Computed values

| Compound | Symmetry | Method | Remark | Magnetic moment per formula unit [μB] |
|---|---|---|---|---|
| Cs2KMoCl6 | #225 | HSE06 | other calculations of this phase find no net moment | 3.0 |
| Fe8Ir | #12 | HSE06 | another spin order may be lower | 23.45 |
| MgGeTeO6 | #163 | r2SCAN | - | 0.00 |
| YAu3Ga2 | C2/m | r2SCAN | - | 0.00 |
| Ba4Cu6F19 | I23 | r2SCAN+U | - | 5.00 |
| Ca9Bi2Te6 | #14 | r2SCAN+rVV10 | - | 0.00 |
| bixbyite V2O3 | - | HSEsol | other calculations of this phase find no net moment | 4.0 |
| EuSc2O4 | #227 | r2SCAN | - | 0.00 |
| Ta24W7Sb | #69 | r2SCAN | - | 0.00 |
| BiRhRuO6 | Pmn21 | r2SCAN+rVV10 | - | 1.00 |
| Cu2ZnGe5P8 | #119 | r2SCAN+rVV10 | - | 0.00 |
| Li3Tl3Br10 | #2 | r2SCAN+rVV10 | - | 0.00 |